[r²SCAN+rVV10] Na2Pt(OH)6 in R-3: density = 4.34 g/cm³, energy above competing phases = 16 meV/atom, cohesive energy = 3.84 eV/atom